DFT results

Compound  Space group  Theory  Result
TiVW  Imma  r2SCAN  E_hull 78 meV atom⁻¹; atomisation energy per atom 5.75 eV atom⁻¹; electronic DOS g(EF) 1.50 per eV per atom; bare electronic specific heat coefficient γ 10.62 mJ/(mol K²); theoretical density 9.86 g/cm³; SOC-corrected formation energy 0.026 eV atom⁻¹
Ca2ScPt3Si4  P-4m2  r2SCAN  E_hull 113 meV atom⁻¹; atomisation energy per atom 5.33 eV atom⁻¹; electronic DOS g(EF) 0.46 per eV per atom; bare electronic specific heat coefficient γ 10.8 mJ/(mol K²); theoretical density 7.45 g/cm³; SOC-corrected formation energy -0.931 eV atom⁻¹
Ca2Rh5InB2  P4/mbm  r2SCAN  E_hull 0.0 meV atom⁻¹; atomisation energy per atom 5.27 eV atom⁻¹; electronic DOS g(EF) 0.32 per eV per atom; bare electronic specific heat coefficient γ 7.4 mJ/(mol K²); theoretical density 8.31 g/cm³
Fe5CoGe6  P2/m  r2SCAN  E_hull 77 meV atom⁻¹; atomisation energy per atom 4.27 eV atom⁻¹; electronic DOS g(EF) 0.46 per eV per atom; bare electronic specific heat coefficient γ 13.0 mJ/(mol K²); theoretical density 7.40 g/cm³
YRhIrIn  F-43m  r2SCAN  E_hull 90 meV atom⁻¹; atomisation energy per atom 5.47 eV atom⁻¹; electronic DOS g(EF) 0.25 per eV per atom; bare electronic specific heat coefficient γ 2.32 mJ/(mol K²); theoretical density 11.45 g/cm³; SOC-corrected formation energy -0.681 eV atom⁻¹
La2RuIr3P4  P-4m2  r2SCAN  E_hull 0.0 meV atom⁻¹; atomisation energy per atom 6.07 eV atom⁻¹; electronic DOS g(EF) 0.39 per eV per atom; bare electronic specific heat coefficient γ 9.2 mJ/(mol K²); theoretical density 10.55 g/cm³; SOC-corrected formation energy -1.152 eV atom⁻¹
ScCuZn  P-6m2  r2SCAN  E_hull 34 meV atom⁻¹; atomisation energy per atom 3.43 eV atom⁻¹; electronic DOS g(EF) 0.57 per eV per atom; bare electronic specific heat coefficient γ 4.05 mJ/(mol K²); theoretical density 5.95 g/cm³
CoInGa2  Cmcm  r2SCAN  E_hull 97 meV atom⁻¹; atomisation energy per atom 3.26 eV atom⁻¹; electronic DOS g(EF) 0.37 per eV per atom; bare electronic specific heat coefficient γ 3.44 mJ/(mol K²); theoretical density 8.14 g/cm³
MnCo3  P4/mmm  r2SCAN  E_hull 0.0 meV atom⁻¹; atomisation energy per atom 4.48 eV atom⁻¹; electronic DOS g(EF) 0.47 per eV per atom; bare electronic specific heat coefficient γ 4.44 mJ/(mol K²); theoretical density 8.35 g/cm³
BaPd2Si  Pmmn  r2SCAN  E_hull 8 meV atom⁻¹; atomisation energy per atom 4.47 eV atom⁻¹; electronic DOS g(EF) 0.37 per eV per atom; bare electronic specific heat coefficient γ 3.44 mJ/(mol K²); theoretical density 6.86 g/cm³
Ca4Rh7Sn6  Im-3m  r2SCAN  E_hull 0.0 meV atom⁻¹; atomisation energy per atom 4.55 eV atom⁻¹; electronic DOS g(EF) 0.34 per eV per atom; bare electronic specific heat coefficient γ 13.8 mJ/(mol K²); theoretical density 7.87 g/cm³; SOC-corrected formation energy -0.670 eV atom⁻¹
Y2Ni5Pt5  Pmmm  r2SCAN  E_hull 53 meV atom⁻¹; atomisation energy per atom 5.60 eV atom⁻¹; electronic DOS g(EF) 0.66 per eV per atom; bare electronic specific heat coefficient γ 18.7 mJ/(mol K²); theoretical density 12.7 g/cm³; SOC-corrected formation energy -0.589 eV atom⁻¹
Hf2TaIn  P4/mmm  r2SCAN  E_hull 24 meV atom⁻¹; atomisation energy per atom 5.91 eV atom⁻¹; electronic DOS g(EF) 0.79 per eV per atom; bare electronic specific heat coefficient γ 7.44 mJ/(mol K²); theoretical density 13.01 g/cm³; SOC-corrected formation energy -0.145 eV atom⁻¹
Ni2Rh3Pt8  P-1  r2SCAN  E_hull 29 meV atom⁻¹; atomisation energy per atom 5.51 eV atom⁻¹; electronic DOS g(EF) 1.22 per eV per atom; bare electronic specific heat coefficient γ 37.6 mJ/(mol K²); theoretical density 17.62 g/cm³; SOC-corrected formation energy -0.044 eV atom⁻¹
TaRhCu4  F-43m  r2SCAN  E_hull 26 meV atom⁻¹; atomisation energy per atom 4.98 eV atom⁻¹; electronic DOS g(EF) 0.20 per eV per atom; bare electronic specific heat coefficient γ 2.82 mJ/(mol K²); theoretical density 11.85 g/cm³; SOC-corrected formation energy -0.153 eV atom⁻¹
ScCu6Al  Pm-3  r2SCAN  E_hull 106 meV atom⁻¹; atomisation energy per atom 4.00 eV atom⁻¹; electronic DOS g(EF) 0.21 per eV per atom; bare electronic specific heat coefficient γ 3.92 mJ/(mol K²); theoretical density 7.20 g/cm³
MgZr2S4  P2/m  r2SCAN  E_hull 74 meV atom⁻¹; atomisation energy per atom 5.30 eV atom⁻¹; electronic DOS g(EF) 0.36 per eV per atom; bare electronic specific heat coefficient γ 5.88 mJ/(mol K²); theoretical density 3.94 g/cm³
BaAgGa2  R-3m  r2SCAN  E_hull 85 meV atom⁻¹; atomisation energy per atom 3.00 eV atom⁻¹; electronic DOS g(EF) 0.67 per eV per atom; bare electronic specific heat coefficient γ 6.28 mJ/(mol K²); theoretical density 6.11 g/cm³
Ni3Nb(PO4)4  Pm  r2SCAN+U  E_hull 102 meV atom⁻¹; electronic DOS g(EF) 0.09 per eV per atom; bare electronic specific heat coefficient γ 5.3 mJ/(mol K²); theoretical density 3.92 g/cm³
La5In2Te2  Cmce  r2SCAN+rVV10  E_hull 16 meV atom⁻¹; atomisation energy per atom 4.62 eV atom⁻¹; electronic DOS g(EF) 0.72 per eV per atom; bare electronic specific heat coefficient γ 15.30 mJ/(mol K²); theoretical density 6.56 g/cm³; SOC-corrected formation energy -1.123 eV atom⁻¹
TiTa5W2  I4/mmm  r2SCAN  E_hull 38 meV atom⁻¹; atomisation energy per atom 7.57 eV atom⁻¹; electronic DOS g(EF) 1.18 per eV per atom; bare electronic specific heat coefficient γ 22.16 mJ/(mol K²); theoretical density 15.82 g/cm³; SOC-corrected formation energy -0.025 eV atom⁻¹
BaPd2O4  I41/a  r2SCAN  E_hull 76 meV atom⁻¹; atomisation energy per atom 4.37 eV atom⁻¹; electronic DOS g(EF) 0.46 per eV per atom; bare electronic specific heat coefficient γ 7.56 mJ/(mol K²); theoretical density 6.73 g/cm³
ZrV2Ga2  I4/mmm  r2SCAN  E_hull 62 meV atom⁻¹; atomisation energy per atom 4.55 eV atom⁻¹; electronic DOS g(EF) 0.48 per eV per atom; bare electronic specific heat coefficient γ 5.60 mJ/(mol K²); theoretical density 6.77 g/cm³
Ti2TaAuC  P4/mmm  r2SCAN  E_hull 106 meV atom⁻¹; atomisation energy per atom 6.23 eV atom⁻¹; electronic DOS g(EF) 0.79 per eV per atom; bare electronic specific heat coefficient γ 9.25 mJ/(mol K²); theoretical density 10.89 g/cm³; SOC-corrected formation energy -0.581 eV atom⁻¹
Zr6Pd5Zn  P-1  r2SCAN  E_hull 61 meV atom⁻¹; atomisation energy per atom 5.24 eV atom⁻¹; electronic DOS g(EF) 0.76 per eV per atom; bare electronic specific heat coefficient γ 21.4 mJ/(mol K²); theoretical density 8.48 g/cm³
Y8Ge3Te4Se  R-3m  r2SCAN+rVV10  E_hull 0.0 meV atom⁻¹; atomisation energy per atom 5.30 eV atom⁻¹; electronic DOS g(EF) 0.26 per eV per atom; bare electronic specific heat coefficient γ 9.8 mJ/(mol K²); theoretical density 5.82 g/cm³; SOC-corrected formation energy -1.565 eV atom⁻¹
TaWO6  Fm-3m  r2SCAN  E_hull 160 meV atom⁻¹; atomisation energy per atom 6.47 eV atom⁻¹; electronic DOS g(EF) 0.32 per eV per atom; bare electronic specific heat coefficient γ 6.08 mJ/(mol K²); theoretical density 6.65 g/cm³; SOC-corrected formation energy -2.344 eV atom⁻¹
La2YAg2  P21/m  r2SCAN  E_hull 37 meV atom⁻¹; atomisation energy per atom 3.74 eV atom⁻¹; electronic DOS g(EF) 0.91 per eV per atom; bare electronic specific heat coefficient γ 10.70 mJ/(mol K²); theoretical density 6.84 g/cm³
Au2Sb2Te  Cmc2_1  r2SCAN+rVV10  E_hull 99 meV atom⁻¹; atomisation energy per atom 3.13 eV atom⁻¹; electronic DOS g(EF) 0.52 per eV per atom; bare electronic specific heat coefficient γ 6.10 mJ/(mol K²); theoretical density 10 g/cm³; SOC-corrected formation energy 0.007 eV atom⁻¹
Pd5Ag7  C2/m  r2SCAN  E_hull 8 meV atom⁻¹; atomisation energy per atom 3.45 eV atom⁻¹; electronic DOS g(EF) 0.29 per eV per atom; bare electronic specific heat coefficient γ 8.0 mJ/(mol K²); theoretical density 11 g/cm³
Y2Pt3Al4Si  P-4m2  r2SCAN  E_hull 96 meV atom⁻¹; atomisation energy per atom 5.47 eV atom⁻¹; electronic DOS g(EF) 0.55 per eV per atom; bare electronic specific heat coefficient γ 13.0 mJ/(mol K²); theoretical density 8.21 g/cm³; SOC-corrected formation energy -1.030 eV atom⁻¹
V3FeRh2  Cmmm  r2SCAN  E_hull 136 meV atom⁻¹; atomisation energy per atom 5.14 eV atom⁻¹; electronic DOS g(EF) 0.95 per eV per atom; bare electronic specific heat coefficient γ 13.38 mJ/(mol K²); theoretical density 8.58 g/cm³